Ca2SnTe3 (Immm) | r²SCAN | conventional cell volume (Z = 2) 392.9 Å³
tetragonal ZrO2 | GGA-PBEsol | volume of the unit cell 66.54 Å³ | number of formula units Z 2
GdHBrCl (P-6m2) | r2SCAN+rVV10 | conventional cell volume (8 atoms) 170.3 Å³ | volume per atom 21.29 Å³
CuAl2P5 (Pmn2_1) | r²SCAN | volume of the conventional unit cell 300.3 Å³ | number of atoms in the cell 16 | volume per atom 18.77 Å³
BaAuSb (I4_1md) | GGA-PBEsol | unit cell volume (Z = 4) 361.4 Å³ | volume per atom 30.12 Å³
NaNbWO6 (Imma) | GGA-PBEsol | unit cell volume (36 atoms) 555.7 Å³
GaI3O9 (P6_3) | LDA (remark: doubtful: it relaxed to a cell whose proportions differ from the given one's by over 8%) | cell volume V 347.9 Å³ | number of formula units Z 2
Nb11W (Cmmm) | PET-OMat-S (machine-learned potential) | unit cell volume (24 atoms) 433.9 Å³